r2SCAN meta-GGA predicts that metavariscite AlPO4·2H2O has an electrons per atom (filled shells, O 2p) of 5.1 and a band centre from the valence band top (filled shells, O 2p) of -3.16 eV.